Calculated properties

- C10H16Ag2I4N4 (P-1, #2), valence-band holes: HSE06 with spin–orbit coupling highest power factor over relaxation time (300 K) 5.6 ×10¹⁰ W/(m K² s), highest power factor over relaxation time (600 K) 8.1 ×10¹⁰ W/(m K² s), highest power factor over relaxation time (900 K) 8.4 ×10¹⁰ W/(m K² s)
- CsYCdCl6 (P312): vdW-DF3-opt2 (remark: without LO-TO splitting) highest zone-center phonon frequency 259 cm-1
- β-Si3N4 (P63/m, #176), O-O pair (O_i–O_i): HSE (remark: O_i–O_i can rearrange into a lower defect) net spin moment (charge 0) 0 μB, net spin moment (charge -1) 1 μB, net spin moment (charge -2) 0 μB
- thallium lanthanum selenide (TlLaSe2) (R-3m, #166): MPB, on r2SCAN+rVV10 with the gap of HSE06 least pitch of two waveguides at 1310 nm 1210 nm